| compound | space group | functional | result |
|---|---|---|---|
| Mg7Zn2In2 | C2/m | DFT-r2SCAN | energy above hull (E_hull) 76 meV per atom; cohesive energy (E_coh) 1.84 eV/atom; DOS at the Fermi level 0.36 per eV per atom; γ_bare 9.3 mJ/(mol K²); ρ_calc 3.78 g cm⁻³ |
| PdSnSb | F-43m | DFT-r2SCAN | energy above hull (E_hull) 82 meV per atom; cohesive energy (E_coh) 3.57 eV/atom; DOS at the Fermi level 0.56 per eV per atom; γ_bare 3.96 mJ/(mol K²); ρ_calc 8.20 g cm⁻³; formation energy with SOC -0.258 eV/atom |
| Sr6RhZn2 | P2_1/c | DFT-r2SCAN | energy above hull (E_hull) 71 meV per atom; cohesive energy (E_coh) 2.27 eV/atom; DOS at the Fermi level 0.72 per eV per atom; γ_bare 15.21 mJ/(mol K²); ρ_calc 3.59 g cm⁻³ |
| TiNb12In3 | Pmmm | DFT-r2SCAN | energy above hull (E_hull) 18 meV per atom; cohesive energy (E_coh) 5.63 eV/atom; DOS at the Fermi level 1.22 per eV per atom; γ_bare 45.8 mJ/(mol K²); ρ_calc 8.45 g cm⁻³ |
| TaCo | P6_3/mmc | DFT-r2SCAN | energy above hull (E_hull) 95 meV per atom; cohesive energy (E_coh) 6.45 eV/atom; DOS at the Fermi level 0.82 per eV per atom; γ_bare 3.86 mJ/(mol K²); ρ_calc 14.34 g cm⁻³; formation energy with SOC -0.120 eV/atom |
| ZrTa2Ga4 | I4/mmm | DFT-r2SCAN | energy above hull (E_hull) 39 meV per atom; cohesive energy (E_coh) 5.13 eV/atom; DOS at the Fermi level 0.21 per eV per atom; γ_bare 3.36 mJ/(mol K²); ρ_calc 10.26 g cm⁻³; formation energy with SOC -0.428 eV/atom |
| Ca8Pd3Pt2 | Cmmm | DFT-r2SCAN | energy above hull (E_hull) 36 meV per atom; cohesive energy (E_coh) 3.79 eV/atom; DOS at the Fermi level 0.32 per eV per atom; γ_bare 9.8 mJ/(mol K²); ρ_calc 5.04 g cm⁻³; formation energy with SOC -0.666 eV/atom |
| Ba2PdSb2 | C2/m | r²SCAN+rVV10 | energy above hull (E_hull) 41 meV per atom; cohesive energy (E_coh) 3.98 eV/atom; DOS at the Fermi level 0.49 per eV per atom; γ_bare 5.80 mJ/(mol K²); ρ_calc 6.20 g cm⁻³; formation energy with SOC -1.079 eV/atom |
| AuNbSe2 | P63/mmc | DFT-r2SCAN | energy above hull (E_hull) 64 meV per atom; cohesive energy (E_coh) 4.42 eV/atom; DOS at the Fermi level 0.10 per eV per atom; γ_bare 0.96 mJ/(mol K²); ρ_calc 8.68 g cm⁻³; formation energy with SOC -0.677 eV/atom |
| Pt3IrTe8 | C2/m | r²SCAN+rVV10 | energy above hull (E_hull) 0.0 meV per atom; cohesive energy (E_coh) 4.26 eV/atom; DOS at the Fermi level 0.18 per eV per atom; γ_bare 5.2 mJ/(mol K²); ρ_calc 10.01 g cm⁻³; formation energy with SOC -0.402 eV/atom |
| Mn4Ni2GeSi | P-4m2 | DFT-r2SCAN | energy above hull (E_hull) 104 meV per atom; cohesive energy (E_coh) 4.10 eV/atom; DOS at the Fermi level 0.44 per eV per atom; γ_bare 8.32 mJ/(mol K²); ρ_calc 7.28 g cm⁻³ |
| CaAu6Zn2 | P6/mmm | DFT-r2SCAN | energy above hull (E_hull) 100 meV per atom; cohesive energy (E_coh) 3.15 eV/atom; DOS at the Fermi level 0.36 per eV per atom; γ_bare 7.56 mJ/(mol K²); ρ_calc 11.83 g cm⁻³; formation energy with SOC -0.325 eV/atom |
| Fe3Rh12Ir | P4/mmm | DFT-r2SCAN | energy above hull (E_hull) 22 meV per atom; cohesive energy (E_coh) 5.48 eV/atom; DOS at the Fermi level 0.88 per eV per atom; γ_bare 33.3 mJ/(mol K²); ρ_calc 12.19 g cm⁻³; formation energy with SOC -0.082 eV/atom |
| HfZr2Sn4Sb2 | C2 | DFT-r2SCAN | energy above hull (E_hull) 37 meV per atom; cohesive energy (E_coh) 4.42 eV/atom; DOS at the Fermi level 0.33 per eV per atom; γ_bare 7.02 mJ/(mol K²); ρ_calc 8.80 g cm⁻³; formation energy with SOC -0.429 eV/atom |
| CaNi2Al10 | Cmcm | DFT-r2SCAN | energy above hull (E_hull) 32 meV per atom; cohesive energy (E_coh) 3.95 eV/atom; DOS at the Fermi level 0.40 per eV per atom; γ_bare 12.2 mJ/(mol K²); ρ_calc 3.48 g cm⁻³ |
| ScHf2Zn2 | Cmcm | DFT-r2SCAN | energy above hull (E_hull) 60 meV per atom; cohesive energy (E_coh) 4.16 eV/atom; DOS at the Fermi level 0.56 per eV per atom; γ_bare 6.65 mJ/(mol K²); ρ_calc 9.35 g cm⁻³; formation energy with SOC -0.225 eV/atom |